Simulation summary

According to r2SCAN+rVV10, Ag1 Ga1 Mg2 Te5 Zn1 [C222$_1$] has a total magnetic moment of 0.00 μB per formula unit.
According to r2SCAN+rVV10, B2 F1 Na1 O4 Zn1 [P2$_1$] has a magnetic moment per formula unit of 0.00 μB.
According to GGA-PBEsol, Pt2Ni [Cmcm] has a total magnetic moment of 1.24 μB per formula unit.
According to r²SCAN, RbNa7Mn2O6 [C2/m] has a magnetic moment of 0.00 μB/formula unit.
According to WC, Al3 Mn1 Ni2 Y3 [P-62m] (remark: another spin order may be lower) has a total spin moment of 2.73 μB/formula unit.
At the GGA-PBEsol level, Nb1 O8 V2 W1 [Cmm2] (remark: another spin order may be lower) shows a magnetic moment per formula unit of 2.60 μB.
At the r²SCAN level, Be3 Si3 V1 Zr3 [Amm2] (remark: the magnetic order is undecided) shows a net magnetic moment of 0.6 μB per formula unit.
According to r²SCAN, Pr3Ga5O12 [Pm] (remark: 4f moments left out) has a net moment per formula unit of 0.00 μB.
At the r2SCAN+U level, F3 Li1 Mn1 [R3m] shows a total spin moment of 0.00 μB/formula unit.
According to r2SCAN+rVV10, Co1 Ga2 Se4 [I-42m] has a magnetic moment per formula unit of 0.00 μB.
At the r2SCAN+rVV10 level, In3Te4 [R-3m] shows a total magnetic moment per formula unit of 0.00 μB.
According to r²SCAN, CaPd4Si2 [P42/mnm] has a total magnetic moment of 0.00 μB per formula unit.
At the r²SCAN level, Al1 Cu3 Sc1 Ti1 [R3m] shows a net moment per formula unit of 0.00 μB.
According to r²SCAN, Gd2 Ir2 Mg3 Rh1 Y1 [Amm2] has a magnetic moment per formula unit of 0.00 μB.
According to GGA-PBEsol, Fe2 Hf1 O4 [Fd-3m] (remark: another spin order may be lower) has a net magnetic moment of 8.00 μB/formula unit.
According to r2SCAN+rVV10, BaAl(BO$_3$)F$_2$ (BABF) [P6$_3$/m] has a net magnetic moment of 0.00 μB per formula unit.
According to WC, Co1 Ir1 Ni5 [I4mm] (remark: another spin order may be lower) has a magnetic moment per formula unit of 4.59 μB.
At the WC level, Co2 Cu2 Ga1 In1 [P-6m2] (remark: another spin order may be lower) shows a magnetic moment of 2.01 μB per formula unit.
At the r2SCAN+rVV10 level, Ge1 O2 Y2 [I4/mmm] shows a net moment of 0.00 μB/formula unit.
At the r2SCAN+rVV10 level, Be2 F5 Na1 [C2] shows a total magnetic moment of 0.00 μB/formula unit.
At the r²SCAN level, Al1 Er2 Ni2 [Immm] (remark: other calculations of this phase find no net moment) shows a total magnetic moment of 5.86 μB per formula unit.
At the rSCAN level, murashkoite (iron monophosphide) shows a total magnetic moment of 0.00 μB/formula unit.
At the vdW-DF-cx level, C1 Ta2 Te2 [P3m1] shows a net magnetic moment of 0.00 μB per formula unit.
At the r2SCAN+rVV10 level, Ga2 H1 Se2 Si1 [P-3m1] shows a total magnetic moment per formula unit of 0.00 μB.
At the GGA-PBEsol level, B1 Fe2 O12 P3 [P6$_3$/m] (remark: in its own antiferromagnetic order) shows a net moment of 0.00 μB per formula unit.
According to GGA-PBEsol, PrSn2 [Cmmm] (remark: other calculations of this phase find no net moment) has a net magnetic moment of 2.21 μB per formula unit.
At the GGA-PBE level, As1 Co1 Ta1 [Pnma] shows a total magnetic moment of 0.00 μB/formula unit.
According to GGA-PBEsol, Ag2FeSnS4 [I-42m] (remark: other calculations of this phase find no net moment) has a net magnetic moment of 3.98 μB/formula unit.
According to r²SCAN, Fe3 La3 Mn2 O12 [R3] (remark: the magnetic order is undecided) has a net magnetic moment per formula unit of 3.0 μB.
According to GGA-PBEsol, As1 Pr1 Te1 [Pnma] (remark: other calculations of this phase find no net moment) has a magnetic moment per formula unit of 2.00 μB.
According to r²SCAN, Al1 S4 Sr1 V1 [P4/nbm] (remark: another spin order may be lower) has a magnetic moment per formula unit of 2.00 μB.
At the r2SCAN+rVV10 level, Hf3 O10 Sr4 [I4/mmm] shows a total magnetic moment per formula unit of 0.00 μB.